Computed values

compound  symmetry  theory  result
Sr3Ca2Mg  Cmmm  r2SCAN  modulus of rigidity 6.8 GPa; elastic modulus (E) 17.8 GPa; Poisson's ratio (μ) 0.31; mass per unit volume 2.24 g/cm3; K 15.7 GPa; universal anisotropy index A^U 6.3
Ca3AsP  P21/c  HSE06 with spin–orbit coupling  thermoelectric power of the undoped crystal at 900 K with density-of-states scattering -659 uV/K
Al8 Eu3 Gd1  R3m  r2SCAN  shortest Al–Al distance 2.80 angstrom; shortest Eu–Al bond length 3.28 angstrom; shortest Gd–Al bond length 3.28 angstrom
Al1 In2 La1  P4/mmm  r2SCAN  L* 89; a* value -1; b* 2; colour coordinate C* (CIELAB) 2